Pd2NiPt3Ca3Ge6 (F222) by r2SCAN -> cell volume (60 atoms) 1105 Å³, volume per atom 18.42 Å³
Zr2I3Br3 (Pm) by PBE+D3(BJ) -> cell volume 270.2 Å³, number of formula units Z 1, volume per atom 33.77 Å³